Q: What does r²SCAN give for tetragonal CaMnAs<sub>2</sub> (P4/nmm)?
A: The average QTAIM atomic volume of Ca is 14.0 Å3, the average QTAIM atomic volume of Mn is 13.4 Å3 and the average QTAIM atomic volume of As is 28.4 Å3.